Calculated properties

formula & symmetry & case & functional & remark & result \\
\hline
B3 magnesium selenide & - & - & PET-MAD-S 1.6+D3(BJ) (machine-learned potential) & without LO-TO splitting & highest phonon wavenumber at q = 0 (without LO–TO splitting) 280 cm⁻¹ \\
MnTiVW & F$\bar{4}$3m, No. 216 & - & r2SCAN meta-GGA & - & mean atoms-in-molecules (AIM) charge on Ti 1.20 e; mean atoms-in-molecules (AIM) charge on V 0.45 e; mean atoms-in-molecules (AIM) charge on W -0.99 e; mean atoms-in-molecules (AIM) charge on Mn -0.66 e \\
NaS$_{8}$Sn$_{4}$ & C2/m, No. 12 & - & r2SCAN+rVV10 & - & crystal density 3.92 g/cm3; energy above the convex hull of competing phases 36 meV atom⁻¹; E$_{coh}$ 3.66 eV per atom; density of states at the Fermi energy 0.24 per eV per atom \\
Co$_{7}$Hf$_{3}$Mn$_{2}$ & R$\bar{3}$m, No. 166 & - & r2SCAN meta-GGA & - & ⟨V$_{Bader}$⟩(Hf) 14.0 Å3; ⟨V$_{Bader}$⟩(Mn) 12.6 Å3; ⟨V$_{Bader}$⟩(Co) 13.6 Å3 \\
Au$_{3}$Rh$_{2}$Ti$_{3}$ & P$\bar{6}$2m, No. 189 & - & r2SCAN meta-GGA & - & mean atoms-in-molecules (AIM) charge on Ti 1.53 e; mean atoms-in-molecules (AIM) charge on Rh -1.15 e; mean atoms-in-molecules (AIM) charge on Au -0.76 e \\
hafnon (hafnium silicate) & - & vacancy–titanium defect pair (v$_{O}$–Ti$_{Hf}$) & HSE06 hybrid DFT & some electrons of Ti_Hf–v_O(-3) may be the host's own; some electrons of v_O(-3) may be the host's own & E$_{bind}$ (E$_{F}$ at the CBM, energy cost of separating the pair) -1.14 eV \\
C$_{2}$Ga$_{2}$MnTa$_{3}$ & P3m1, No. 156 & molybdenum-for-tantalum substitution (site 2 of 3), 1 out of 12 & HSE06 hybrid DFT & - & electronic DOS in a window of about ±0.4 eV centered on the Fermi energy 0.258 states/eV per atom; electron spin polarization in an energy window around E$_{F}$ 4.99 %; largest atomic spin magnetic moment 3.676 Bohr magnetons \\
PbMnPaO6 & C2 & - & r2SCAN shifted to the HSE06 gap & - & direct-transition absorption onset at α = 1 × 10⁴ cm⁻¹ 3.05 eV; theoretical offset of the absorption onset above the band gap 0.27 eV; direct-transition absorption onset at α = 10 × 10⁴ cm⁻¹ 4.31 eV; optical absorption coefficient for vertical transitions at a wavelength of 589 nm 0.00 per μm; limiting efficiency of a 0.5-micrometre-thick solar cell based on the direct absorption spectrum 3.2 % \\
Ba$_{3}$GeO$_{5}$ & I4/mcm, No. 140 & mobile holes (h⁺) & HSE06+SOC & - & thermopower at 600 K for a doping level of 1e+18 cm⁻³ 797 μV K⁻¹; thermopower at 600 K for a doping level of 1e+19 cm⁻³ 598 μV K⁻¹; thermopower at 600 K for a doping level of 1e+20 cm⁻³ 400 μV K⁻¹; thermopower at 600 K for a doping level of 1e+21 cm⁻³ 202 μV K⁻¹ \\
Ba$_{3}$C$_{3}$N$_{3}$Rh & P6$_{3}$/m, No. 176 & - & HSE06+SOC & - & conductivity-to-relaxation-time ratio (undoped, a direction, 600 K) 0.00078 ×10¹⁸ per Ω m s; conductivity-to-relaxation-time ratio (undoped, a direction, 900 K) 0.028 ×10¹⁸ per Ω m s; intrinsic σ/τ along c at 600 K 0.00075 ×10¹⁸ per Ω m s; intrinsic σ/τ along c at 900 K 0.029 ×10¹⁸ per Ω m s \\
Bi$_{2}$CaMg$_{2}$ & P$\bar{3}$m1, No. 164 & +0.75% equibiaxial strain in (0001) & vdW-DF3-opt2 & - & theoretical E$_{g}$^dir 0.478 eV \\
Ra3Si4P6 & P21/m & - & r2SCAN+rVV10 & - & electron occupation of the 3p subshell per silicon atom 2.5; electron occupation of the 3p subshell per phosphorus atom 4.2; normalized first moment of the occupied P 3p projected density of states about the VBM -2.39 eV \\